- fluckite (CaMn(HAsO4)2·2H2O): HSE06 max abs(m) in Mn atomic spheres 4.27 Bohr magnetons